At the PBE+D3(BJ) level, a sheet of beta-InSe (1 layer thick) shows an energy of cleavage of 0.30 J/m2. At the r2SCAN+rVV10 level, Rb2SiF6 (Fm-3m) shows a computed band gap of 8.37 eV.